Computed values

| Crystal | Symmetry | Method | Remark | Net magnetic moment [μB per atom] | experiment |
|---|---|---|---|---|---|
| Zr5Te4 | I4/m, No. 87 | r²SCAN | - | 0.00 | - |
| Sr2Ti2Sb2OF2 | I4/mmm, No. 139 | r²SCAN | - | 0.00 | - |
| phenacite-type LiZnAsO4 | - | r²SCAN | - | 0.00 | - |
| tungsten tetrachloride | P-1, No. 2 | r2SCAN+U+rVV10 | - | 0.00 | - |
| Ag3RuBr7 | Cm | r2SCAN+rVV10 | - | 0.18 | - |
| AlGeBO5 | Pnnm, No. 58 | r²SCAN | - | 0.00 | - |
| spinel iron chromium sulfide | - | vdW-DF-cx | - | 0.29 | saturation moment per atom = 0.214 μB (spinel) |
| Ba7Ta6O21 | R-3m, No. 166 | r²SCAN | - | 0.00 | - |
| Na2CeVO4 | P2/m | r2SCAN+U | - | 0.00 | - |
| Li2TlPdBr6 | P-1 | r2SCAN+rVV10 | - | 0.00 | - |
| AlGePo | R-3m, No. 166 | r²SCAN | - | 0.00 | - |
| Fe3Ni6Ge | P21/m | r²SCAN | - | 1.21 | - |
| MoCoPd3P5 | Pmn21 | r2SCAN+rVV10 | - | 0.00 | - |
| Li3Cr2VO6 | C2/m, No. 12 | r²SCAN | - | 0.00 | - |
| NaMgMnCl6 | C2/c, No. 15 | r2SCAN+U | - | 0.44 | - |
| Na4CuMo3O12 | P-1, No. 2 | r²SCAN | - | 0.00 | - |
| NaMnI3 | P21/m | r2SCAN+U+rVV10 | - | 0.00 | - |
| ZnNiPuO6 | C2/c, No. 15 | r2SCAN+U | - | 0.00 | - |
| YInHfTe5 | P3m1, No. 156 | r2SCAN+rVV10 | - | 0.00 | - |
| Mn2FeMoO6 | P1, No. 1 | r2SCAN+U | - | 0.40 | - |
| Mn3Mo | Immm, No. 71 | r²SCAN | doubtful | 2.05 | - |
| ordered Rb0.75Li0.25Pb | Cmcm, No. 63 | r²SCAN | - | 0.00 | - |
| Mn4FePt3 | Pmmm | vdW-DF2 | - | 2.03 | - |
| Na3Hg2PdO6 | C2/m, No. 12 | r²SCAN | - | 0.00 | - |